Calculations on Si substituting for Zn adjacent to Ga substituting for Zn in wurtzite ZnO [P6_3mc] with HSE06 hybrid DFT (remark: shallow levels aren't counted) yield an energetically favoured charge state throughout the gap of 3 e.